First-principles data

Within PET-OMat-S (machine-learned potential), FeCu2Sn4 (I4/mmm) is found to have a formation energy of 0.18 eV/atom.
Sr2BiFeO6 (P21/c) was studied in r²SCAN+U, where its elastic constant (C44) equals 84.1 GPa, its elastic constant (C55) equals 77.8 GPa, its elastic constant (C66) equals 63.1 GPa, its elastic constant (C15) equals 2.5 GPa, its elastic constant (C25) equals 3.6 GPa and its elastic constant (C35) equals -5.2 GPa.
Within DFT-r2SCAN, ScZr3Sn2C2 (P3m1) is found to have a nearest neighbours (Zr–C) of 2.30 Å, a nearest neighbours (Sc–C) of 2.31 Å and a nearest neighbours (Zr–Sn) of 3.10 Å.
a film of trigonal Ti3O(0001) on hexagonal MoSe2(0001) was studied in r²SCAN+rVV10 (remark: this method failed a lab check: work of separation), where its work of separation equals 1.70 J/m².
Rb4HgAs2 (R-3m) was studied in DFT-HSE06, where its calculated least direct gap equals 1.40 eV, its calculated band gap with spin-orbit coupling equals 1.25 eV and its calculated least direct gap with spin-orbit coupling equals 1.31 eV.
NiRh2Pt (I-4m2) was studied in DFT-r2SCAN, where its shear modulus equals 120 GPa, its Young's modulus equals 310 GPa, its Poisson ratio equals 0.29, its density equals 14.2 g/cm³, its hydrostatic bulk modulus equals 251 GPa and its universal anisotropy index equals 0.49.
C15H12O7 (P-1) was studied in r²SCAN+rVV10, where its electron effective mass equals 3.50 m_e.
Within DD-RSH-CAM, SrPb3O4 (Pm) is found to have a calculated band gap of 3.15 eV.
Sc2Cu2S5 (P42/m) was studied in HSEsol, where its volume equals 17.9 Å³/atom.
a rhombohedral GeSb2Te4(0001)/fluorite CaF2(111) stack was studied in r²SCAN+rVV10 with HSE06 band edges, where its valence offset (film less substrate) equals 5.05 eV.
Ba2AlS4 (P21/m) was studied in r²SCAN+rVV10, where its interband ε2 (0.5 eV) equals 0.03, its interband ε2 (0.75 eV) equals 0.90, its interband ε2 (1 eV) equals 0.97, its interband ε2 (1.25 eV) equals 0.75, its interband ε2 (1.5 eV) equals 0.57 and its interband ε2 (2 eV) equals 0.25.
MgY3C (Pm-3m) was studied in PET-OMAD-S (machine-learned potential), where its shear modulus (Hill average) equals 45.63 GPa, its Young's modulus (Hill average) equals 111.5 GPa, its elastic constant C11 equals 137.5 GPa, its elastic constant C12 equals 31.56 GPa, its elastic constant C44 equals 41.28 GPa and its Poisson's ratio (Hill average) equals 0.222.
PtAg3 (Pm-3m) was studied in EAM (force field), where its shear modulus (Hill average) equals 44.20 GPa, its Young's modulus (Hill average) equals 120.1 GPa, its energy relative to the I4/mmm structure equals -5.95 meV/atom, its Poisson's ratio (Hill average) equals 0.358, its longitudinal speed of sound in a polycrystal equals 3.849 km/s and its transverse speed of sound in a polycrystal equals 1.808 km/s.
Within r²SCAN+rVV10, a film of trigonal Ag2BaS2(0001) on orthorhombic MoO3(100) is found to have a work of separation of 0.40 J/m², a shortest distance across of 2.35 Å and an interface dipole of -1.26 eV.
Within DFT-r2SCAN, Ra2GdSbO6 (Fm-3m) is found to have a mean Bader charge (Ra) of 1.61 e, a mean Bader charge (Gd) of 2.13 e, a mean Bader charge (Sb) of 3.01 e and a mean Bader charge (O) of -1.40 e.
CeGeO4 (I41/a) was studied in DFT-HSE06, where its volume equals 11.9 Å³/atom.